First-principles data

Mn3Ru3Sn2 (P-6m2) was studied in r2SCAN, by a search for non-collinear orders, where its net moment with spins free to turn equals 2.08 μB per formula unit.

Within DFT-r2SCAN, Ru2ZrSi (Fm-3m) is found to have a gap slope with pressure of 6.1 meV/GPa, a calculated gap slope with log volume of -1.44 eV, a calculated least direct gap slope with log volume of -1.62 eV and a hydrostatic bulk modulus of 236 GPa.